DFT results

We ran PBEsol on HSE06 bands+SOC on GaNH2 (P3m1) (remark: doubtful) and found that its hole mobility at 300 K (in the basal plane) is 23.57 cm²/(V s).